[PBE] BiTl2Cs2 in Cmce: volume = 54 Å³/atom
[r²SCAN+U] Mn2O4H in Cc: density = 4.75 g/cm³, energy above competing phases = 27 meV/atom, states at Fermi level = 0.13 per eV per atom